| formula | symmetry | case | method | result |
|---|---|---|---|---|
| AgRh3Sr2Sb4 | P-4m2 | neutral missing Sr atom, 30-atom supercell, referenced to the pure elements | PBEsol | E_f 3.72 eV |
| Na2HoMoO8P | Ibca | - | r2SCAN shifted to the HSE06 gap | refractive index in the long-wavelength limit 1.74; high-frequency dielectric constant 3.02; refractive index at 589 nm 1.76; birefringence Δn at long wavelengths 0.045; birefringence Δn at 589 nm 0.047; V-number 40 |